Simulation summary

GaCdHg (space group I4mm, no. 107) / r2SCAN+rVV10 / unit cell volume (6 atoms): 128.1 Å³
CrLa2MgO6 (space group R-3, no. 148) / DFT-PBEsol / unit cell volume (hexagonal axes): 345.7 Å³ / number of formula units Z: 3 / volume per atom: 11.52 Å³
PdAuCa2 (space group P4/mmm, no. 123) / PET-OMAD-S (machine-learned potential) / unit cell volume (Z = 1): 87.27 Å³ / volume per atom: 21.82 Å³
TaLaSr2O6 (space group C2/m, no. 12) / MACE-MPA-0 (machine-learned potential) / unit cell volume (Z = 2): 311.2 Å³ / volume per atom: 15.56 Å³
ZnHgSTe (space group P3m1, no. 156) / MACE-MPA-0 (machine-learned potential) / unit cell volume: 113.1 Å³ / number of formula units Z: 1
Nb5GaSn3 (space group P63/mcm) / DFT (r2SCAN) / unit cell volume (18 atoms): 335.5 Å³ / volume per atom: 18.64 Å³
Be4S3O (space group P-43m, no. 215) / MACE-MPA-0 (machine-learned potential) / unit cell volume (8 atoms): 98.55 Å³
Ru4LuYGe2Si2 (space group Amm2, no. 38) / AM05 / unit cell volume (20 atoms): 332.9 Å³
CuAgBaSiSe4 (space group Cc, no. 9) / DFT (r2SCAN) / unit cell volume: 828.5 Å³ / number of formula units Z: 4
PtFe2 (space group Immm, no. 71) / DFT (r2SCAN) / unit cell volume: 80.16 Å³ / number of formula units Z: 2
SnZnCu2Se4 (space group C2, no. 5) / DFT (r2SCAN) / unit cell volume (Z = 2): 370.2 Å³
CrCoLu2O6 (space group P21/c, no. 14) / r2SCAN+U / unit cell volume: 206.6 Å³ / number of formula units Z: 2